According to DFT-r2SCAN, BaMgGa2Si (Imm2) has an E_form of -0.4 eV atom⁻¹.

According to revTPSS, TiPt3 (I4/mmm) has an E_form of -0.8 eV atom⁻¹.

At the DFT-r2SCAN level, SrPdIn6 (P4/mmm) shows an E_form of -0.4 eV atom⁻¹.

At the DFT-r2SCAN level, ZrTi2Ga2 (P4/mbm) shows an E_form of -0.5 eV atom⁻¹.

According to DFT-r2SCAN, Hf6CuSb2 (P-62m) has an E_form of -0.5 eV atom⁻¹.

According to DFT-PBEsol, Co2AlGaGe2 (Pmc21) (1 + 1 superlattice) has an E_form of -0.3 eV atom⁻¹.

According to DFT-r2SCAN, Y2MgRhO6 (R3) has an E_form of -2.8 eV atom⁻¹.

At the DFT-r2SCAN level, rock-salt ScC (Fm-3m) shows an E_form of -0.3 eV atom⁻¹.